First-principles data

compound; space group; functional; result; experiment
LaY2N3; C2/m; DFT-r2SCAN; "C44 101 GPa; C55 101 GPa; C66 96.1 GPa; C15 1.4 GPa; C25 -3.5 GPa; C35 -0.8 GPa"; -
LaAlSn2; #123; DFT-r2SCAN; "number of electrons in occupied 5s states per Sn atom 1.4; occupied Sn 5s band centre relative to E_F -7.04 eV; number of electrons in occupied 5p states per Sn atom 2.4; occupied Sn 5p band centre relative to E_F -2.68 eV"; -
cubic NaCl(100)/hexagonal InN(10-10) junction; -; r2SCAN+rVV10 with HSE06 band edges; "valence band step from InN to NaCl -2.54 eV; conduction band step from InN to NaCl 3.46 eV"; -
chalcopyrite AgGaS2; #122; PBEsol+D3(BJ); theoretical smallest direct gap 0.966 eV; band gap 2.69 eV (chalcopyrite, 300 K, direct)